r2SCAN, harmonic predicts that Ba2Zn(PO4)2 [C2/m] has an upper bound over lower bound of the lowest forbidden phonon frequency range (DFT-r2SCAN, 1 if there is none) of 1.1, a zero-point energy (ZPE) calculated with r2SCAN of 78.9 meV atom⁻¹ and a S_vib(298 K, r2SCAN) of 278 J/(mol K).
r2SCAN+rVV10, harmonic gives SnP3 [R-3m] (element: Sn) an upper bound over lower bound of the lowest forbidden phonon frequency range (DFT-r2SCAN, 1 if there is none) of 1.36, a zero-point energy (ZPE) calculated with r2SCAN of 43.0 meV atom⁻¹, a S_vib(298 K, r2SCAN) of 112.4 J/(mol K), an average vibrational frequency of Sn (r2SCAN) of 110 cm⁻¹, a mean force constant of Sn (r2SCAN) of 104 N/m and a single-axis r.m.s. atomic displacement √⟨u²⟩ of Sn at T = 0 K (r2SCAN meta-GGA) of 0.039 angstrom.
r2SCAN, harmonic predicts that ScMg11Hg [C2/m] (element: Sc) has an upper bound over lower bound of the lowest forbidden phonon frequency range (DFT-r2SCAN, 1 if there is none) of 1, a zero-point energy (ZPE) calculated with r2SCAN of 32.4 meV atom⁻¹, a S_vib(298 K, r2SCAN) of 432 J/(mol K), an average vibrational frequency of Sc (r2SCAN) of 99 cm⁻¹, a mean force constant of Sc (r2SCAN) of 27 N/m and a single-axis r.m.s. atomic displacement √⟨u²⟩ of Sc at T = 0 K (r2SCAN meta-GGA) of 0.0632 angstrom.
r2SCAN, harmonic predicts that triclinic Be2Nb2O7 [P-1] has an upper bound over lower bound of the lowest forbidden phonon frequency range (DFT-r2SCAN, 1 if there is none) of 1.03, a zero-point energy (ZPE) calculated with r2SCAN of 84.3 meV atom⁻¹ and a S_vib(298 K, r2SCAN) of 158 J/(mol K).
r2SCAN, harmonic gives tetragonal Ti2GeO6 [I4_1/amd] an upper bound over lower bound of the lowest forbidden phonon frequency range (DFT-r2SCAN, 1 if there is none) of 1, a zero-point energy (ZPE) calculated with r2SCAN of 76.4 meV atom⁻¹ and a S_vib(298 K, r2SCAN) of 141.3 J/(mol K).
r2SCAN, harmonic predicts that PrMoN2 [Pnma] has an upper bound over lower bound of the lowest forbidden phonon frequency range (DFT-r2SCAN, 1 if there is none) of 1.21, a zero-point energy (ZPE) calculated with r2SCAN of 61.0 meV atom⁻¹ and a S_vib(298 K, r2SCAN) of 82.0 J/(mol K).
r2SCAN, harmonic predicts that rhombohedral PbHf(BO3)2 [R-3] has an upper bound over lower bound of the lowest forbidden phonon frequency range (DFT-r2SCAN, 1 if there is none) of 1.39, a zero-point energy (ZPE) calculated with r2SCAN of 91.0 meV atom⁻¹ and a S_vib(298 K, r2SCAN) of 198 J/(mol K).
r2SCAN, harmonic predicts that β-BaCu2S2 (element: Ba) has an upper bound over lower bound of the lowest forbidden phonon frequency range (DFT-r2SCAN, 1 if there is none) of 1.11, a zero-point energy (ZPE) calculated with r2SCAN of 26.5 meV atom⁻¹, a S_vib(298 K, r2SCAN) of 195.0 J/(mol K), an average vibrational frequency of Ba (r2SCAN) of 80 cm⁻¹, a mean force constant of Ba (r2SCAN) of 59 N/m and a single-axis r.m.s. atomic displacement √⟨u²⟩ of Ba at T = 0 K (r2SCAN meta-GGA) of 0.0416 angstrom.
r2SCAN, harmonic gives orthorhombic Nb2NiSi2 [Immm] an upper bound over lower bound of the lowest forbidden phonon frequency range (DFT-r2SCAN, 1 if there is none) of 1.2, a zero-point energy (ZPE) calculated with r2SCAN of 50.1 meV atom⁻¹ and a S_vib(298 K, r2SCAN) of 114.0 J/(mol K).
r2SCAN, harmonic predicts that orthorhombic Sc5Ga2O2 [Imma] has an upper bound over lower bound of the lowest forbidden phonon frequency range (DFT-r2SCAN, 1 if there is none) of 1.13, a zero-point energy (ZPE) calculated with r2SCAN of 44.2 meV atom⁻¹ and a S_vib(298 K, r2SCAN) of 245.7 J/(mol K).
r2SCAN+rVV10, harmonic predicts that θ-CuAl2 [I4/mcm] has an upper bound over lower bound of the lowest forbidden phonon frequency range (DFT-r2SCAN, 1 if there is none) of 1, a zero-point energy (ZPE) calculated with r2SCAN of 39.7 meV atom⁻¹ and a S_vib(298 K, r2SCAN) of 81.0 J/(mol K).
r2SCAN, harmonic predicts that rhombohedral HfNbC2 [R-3m] has an upper bound over lower bound of the lowest forbidden phonon frequency range (DFT-r2SCAN, 1 if there is none) of 1.82, a zero-point energy (ZPE) calculated with r2SCAN of 69.1 meV atom⁻¹ and a S_vib(298 K, r2SCAN) of 75.6 J/(mol K).